We ran DFT-HSE06 on zinc-blende ZnS (F-43m) (+3% biaxial strain in the (001) plane, other dimensions held) and found that its calculated direct gap E_g,dir is 3.142 eV. Experiment gives unstrained ZnS (cubic, F-43m) a band gap of 3.68 eV (298 K).

When BaAuSF (P4/nmm) is calculated with LAK, the calculated direct gap E_g,dir is 0.963 eV.

We ran AM05 on niobium(III) nitride (I41md) and found that its calculated direct gap E_g,dir is 0.621 eV.

When rhombohedral germanium(II) telluride (P = 3 GPa) is calculated with B3PW91, the calculated direct gap E_g,dir is 1.186 eV.

We ran DFT-PBEsol on BaTe2 (I4/mcm) (+2% biaxial strain in the (001) plane, other dimensions held) and found that its calculated direct gap E_g,dir is 1.129 eV.

When diberyllium carbide (Fm-3m) is calculated with DFT (LDA), the calculated direct gap E_g,dir is 4.068 eV.

When BaSr2MgSn2O8 (P-3m1) is calculated with DFT-r2SCAN, the calculated direct gap E_g,dir is 2.940 eV.

When KSc2AgO4 (C2/m) (-1.5% uniaxial strain along [100]) is calculated with DFT (LDA), the calculated direct gap E_g,dir is 2.659 eV.

When half-Heusler LuPdSb (F-43m) is calculated with LAK, the calculated direct gap E_g,dir is 0.753 eV.

We ran DFT-PBEsol on zinc-blende beryllium selenide (F-43m) (under uniaxial strain of -0.75% in the [111] direction) and found that its calculated direct gap E_g,dir is 4.242 eV. In the lab, unstrained BeSe (zincblende, F-43m) shows a smallest direct gap of 5.5 eV (direct gap at zone centre).

We ran DFT-r2SCAN on fluorite-type mercury difluoride (remark: doubtful) and found that its calculated direct gap E_g,dir is 1.436 eV.

When NaNCO (R3m) is calculated with GW (G0W0 from PBE), the calculated direct gap E_g,dir is 7.904 eV.